DFT results

crystal & space group & theory & remark & net magnetic moment per formula unit [μB] \\
\hline
orthorhombic manganese phosphide & Pnma & DFT (PBE) & other calculations of this phase find no net moment & 1.40 \\